Simulation summary

1. Ag₂GaBS₄ (space group I4̄, No. 82): DFT (r2SCAN) lowest optical phonon at the zone centre (negative if imaginary) 33.96 cm⁻¹, mean lattice thermal conductivity at 300 K 1.088 W/(m K), lattice thermal conductivity across the c axis at 300 K 1.156 W/(m K), mean lattice thermal conductivity at 300 K with a single isotope of each element 1.095 W/(m K)
2. RbAuF6 (space group R-3): r2SCAN+D3(BJ)-ATM lowest optical phonon at the zone centre (negative if imaginary) 78.89 cm⁻¹, mean electronic relative permittivity 2.489, long-wavelength refractive index (mean over directions) 1.578, birefringence (extraordinary less ordinary index) 0.029